Within GGA-PBE, a neutral Al vacancy defect in γ-AlTi (supercell size: 32 atoms) is found to have a mean outward NN displacement Δr around the defect of 0.004 Å and a maximum host-atom displacement of 0.005 Å.

A neutral Ge vacancy in GeSi3C3Sn (space group P3m1) (under -1.5% of biaxial strain in the (0001) plane (on the ordered crystal's own axes), 32-atom cell) was studied in GGA-PBEsol, where its mean outward NN displacement Δr around the defect equals -0.402 Å and its maximum host-atom displacement equals 0.459 Å.